1. Pb16PdZr4Ti11O48 (I4mm): r2SCANh magnetization M 0.00 Bohr magnetons per atom
2. MgTi4N5 (#71): DFT-r2SCAN magnetization M 0.00 Bohr magnetons per atom
3. Ca2Ti2As2OCl2 (#139), (001) plane strained biaxially by +0.75%: DFT-HSE06 magnetization M 0.21 Bohr magnetons per atom
4. Mn3Co4Si (I4/mmm): r2SCAN+rVV10 magnetization M 1.62 Bohr magnetons per atom
5. Pt3Se4 (#166): r2SCAN+D4 magnetization M 0.00 Bohr magnetons per atom
6. SrLaSbO (#129): r2SCAN+rVV10 magnetization M 0.00 Bohr magnetons per atom
7. YNi2P2 (I4/mmm): DFT-r2SCAN magnetization M 0.00 Bohr magnetons per atom
8. VWSi2 (#72): DFT-r2SCAN magnetization M 0.00 Bohr magnetons per atom
9. Rb2PtCd (#63): DFT-r2SCAN magnetization M 0.00 Bohr magnetons per atom
10. InW3O9 (#183): r2SCAN+U magnetization M 0.03 Bohr magnetons per atom
11. Co2PuCl8 (#2): r2SCAN+U+rVV10 magnetization M 0.36 Bohr magnetons per atom
12. BaCuInS3 (#63): DFT-r2SCAN magnetization M 0.00 Bohr magnetons per atom
13. EuZn2Sn2 (P4/nmm), (100) surface, 9.1 Å film: HISS magnetization M 1.41 Bohr magnetons per atom
14. AgAlPo2 (#122): HSE06+D3 magnetization M 0.00 Bohr magnetons per atom
15. Y5Sc4In4 (I4/m): DFT-r2SCAN magnetization M 0.00 Bohr magnetons per atom
16. ScAg4Zn5 (P4/mmm): DFT-r2SCAN magnetization M 0.00 Bohr magnetons per atom
17. Cu3(P2O7)2 (#14): DFT-r2SCAN magnetization M 0.05 Bohr magnetons per atom
18. TlU(PO4)2 (#164): r2SCAN+U magnetization M 0.08 Bohr magnetons per atom
19. BaMn2P2 (#164): DFT-r2SCAN (remark: doubtful: it relaxed to a cell whose proportions differ from the given one's by over 8%) magnetization M 1.95 Bohr magnetons per atom
20. vanadium(III) oxyfluoride (001) surface (#92), 7.6 Å thick film: WC magnetization M 0.67 Bohr magnetons per atom
21. Zr5VAu2 (P-4m2): DFT-PBEsol (remark: not the ground state) magnetization M 0.08 Bohr magnetons per atom
22. lead(IV) sulfide (#164): r2SCAN+rVV10 magnetization M 0.00 Bohr magnetons per atom
23. Rb2AgCaBr6 (#123): r2SCAN+rVV10 magnetization M 0.00 Bohr magnetons per atom
24. L12 Co3Pt: DFT-r2SCAN magnetization M 1.59 Bohr magnetons per atom
25. NiPu2HfS5 (#36): DFT-r2SCAN magnetization M 1.11 Bohr magnetons per atom
26. RuAgCo (Pmm2): TPSS magnetization M 0.67 Bohr magnetons per atom
27. YFe5Al (#62): DFT-r2SCAN magnetization M 1.66 Bohr magnetons per atom
28. Cu5MoO4 (#14): DFT-r2SCAN magnetization M 0.00 Bohr magnetons per atom
29. TmCuTe2 (#10): DFT-r2SCAN (remark: 4f moments left out) magnetization M 0.00 Bohr magnetons per atom
30. Lu3O4F (#15): DFT-r2SCAN magnetization M 0.00 Bohr magnetons per atom
31. Cr4Ti5GeO18 (#1): r2SCAN+U (remark: the magnetic order is undecided) magnetization M 0.21 Bohr magnetons per atom
32. Ba3NiSb2O9 (#186): DFT-HSE06 (remark: in its own antiferromagnetic order) magnetization M 0.00 Bohr magnetons per atom